## rhombohedral Ti2Fe3Sn2 (R3m)
r²SCAN+SOC results
magnetic anisotropy constant: 0.78 MJ/m³

## tetragonal Cs5AgBr4(110) (I4/mmm), 10.8 Å film
PBEsol+D3 results
calculated band gap: 2.04 eV

## orthorhombic W5Mo6Al (Immm)
r2SCAN meta-GGA results
interband ε2 (0.5 eV): 105
interband ε2 (0.75 eV): 53
interband ε2 (1 eV): 47
interband ε2 (1.25 eV): 38
interband ε2 (1.5 eV): 34
interband ε2 (2 eV): 28

## monoclinic LiLa2NpS6 (P2_1/c)
r2SCAN meta-GGA results
electron mass (at 14° from c): 3.7 m_e
electron mass (along b): 6.5 m_e
electron mass (at 14° from the normal to the bc plane): 17 m_e

## half-Heusler LiMgSb
DFT (PBEsol) results
calculated smallest direct gap: 1.744 eV

## monoclinic BiIn2SbTe4 (P2/m), at 300 K
r²SCAN+rVV10 results
lattice thermal conductivity (a): 1.4 W/(m K)
lattice thermal conductivity (b): 1.5 W/(m K)
lattice thermal conductivity (c): 1.2 W/(m K)

## Mg3Y3Au2Cu (P-62m), (10-10) surface, 6.5 Å film
r2SCAN meta-GGA results
mean distance to the nearest neighbour: 2.818 Å
distance between the film's outermost nuclei: 4.961 Å
shortest distance between two atoms: 2.645 Å

## orthorhombic KNa2AuO2 (Pnnm), electrons in the conduction band
HSE06+SOC results
highest power factor over relaxation time (300 K): 21 ×10¹⁰ W/(m K² s)
highest power factor over relaxation time (600 K): 48 ×10¹⁰ W/(m K² s)
highest power factor over relaxation time (900 K): 71 ×10¹⁰ W/(m K² s)